matlockite-type SrClF (P4/nmm), at 300 K | DFT (r2SCAN) | lattice thermal conductivity: 3.3 W/(m K) | isotopically pure lattice thermal conductivity: 3.3 W/(m K) | lattice thermal conductivity in 100 nm grains: 2.7 W/(m K) | lattice thermal diffusivity: 1.7 mm²/s | isochoric heat capacity: 1.95 MJ/(m³ K) | heat capacity weighted anharmonic linewidth percent of frequency: 2.3
Mg<sub>3</sub>Cu<sub>4</sub>P<sub>4</sub> (Immm) | DFT (r2SCAN) | unscreened plasma energy of free electrons: 2.81 eV | least unscreened plasma energy over polarisations: 2.16 eV | lowest plasmon: 17.74 eV | sunlight absorbed by an opaque piece: 60 % | daylight through a 10 nm film: 30 % | width of hyperbolic range: 0.09 eV
TaCoSr2O6 (C2/m, monoclinic) | r²SCAN+U | field gradient Vzz (Sr): -0.011 ×10²¹ V/m² | field gradient's asymmetry (Sr): 0.10 | quadrupole coupling size (Sr): 0.084 MHz | highest NQR line (Sr): 0.014 MHz | field gradient Vzz (Co): 0.00 ×10²¹ V/m²
Sc<sub>4</sub>As<sub>2</sub>PS (P2/m) | DFT (r2SCAN) | interband ε2 (3 eV): 10 | interband ε2 (5 eV): 9.1
C<sub>12</sub>H<sub>11</sub>BNF<sub>3</sub> (P1) | G0W0@r²SCAN, before the exciton | calculated band gap by G0W0, before the exciton: 4.24 eV
ScInO<sub>3</sub> (R-3), free holes | r²SCAN with spin–orbit coupling | Seebeck coefficient at 900 K (doping 1e+18 per cm³): 889 μV/K | Seebeck coefficient at 900 K (doping 1e+19 per cm³): 690 μV/K | Seebeck coefficient at 900 K (doping 1e+20 per cm³): 492 μV/K | Seebeck coefficient at 900 K (doping 1e+21 per cm³): 294 μV/K
RhCu<sub>3</sub>Al<sub>6</sub> (P3m1) | DFT (r2SCAN) | lattice constant a: 4.137 Å | lattice constant c: 9.979 Å
CSe<sub>2</sub> (P4<sub>2</sub>/mnm) | mBEEF (remark: doubtful: it includes the strain energy of another functional's geometry) | formation energy: 0.7 eV per atom
Si(001)–Sc<sub>5</sub>Si<sub>3</sub> interface, with In segregation | DFT (r2SCAN) | interface energy: 0.83 J/m²
Al<sub>2</sub>B<sub>2</sub>SbAs<sub>3</sub> (Cm) | MACE-MPA-0 (machine-learned potential) | lowest optical phonon at the zone centre (negative if imaginary): 68.21 cm⁻¹
YSc2S3 (P-3m1) | DFT (r2SCAN) | formation energy: -2.2 eV per atom
V2FeB2 (Immm) | r²SCAN with spin–orbit coupling | orbital moments (spins along a, V): 0.011 μB | orbital moments (spins along b, V): 0.008 μB